MACE-MPA-0 (machine-learned potential) run on trigonal CoPd (P3m1, trigonal) finished: unit cell volume (4 atoms) = 53.36 Å³, volume per atom = 13.34 Å³
PBEsol run on rhombohedral In2AlGaS6 (R3, rhombohedral) finished: unit cell volume (hexagonal axes) = 586.7 Å³, number of formula units Z = 3, volume per atom = 19.56 Å³
r2SCAN run on orthorhombic Ga2TiO5 (Pnnm, orthorhombic) finished: unit cell volume = 406.4 Å³, number of formula units Z = 4
MACE-MPA-0 (machine-learned potential) run on monoclinic NiRh7Pd2 (C2, monoclinic) finished: unit cell volume = 282.8 Å³, number of formula units Z = 2
PBEsol run on cubic HfAgCuIn (F-43m, cubic) finished: unit cell volume (Z = 4) = 275.8 Å³
MACE-MPA-0 (machine-learned potential) run on B2 PdTi (Pm-3m, cubic) finished: unit cell volume = 32.33 Å³, number of atoms in the cell = 2
SevenNet-0 (machine-learned potential) run on rhombohedral ScSnO2 (R-3m, rhombohedral) finished: unit cell volume (hexagonal axes) = 185.0 Å³, number of formula units Z = 3
PBEsol run on tetragonal ZrTaSi2 (P4/mmm, tetragonal) finished: unit cell volume (Z = 1) = 70.66 Å³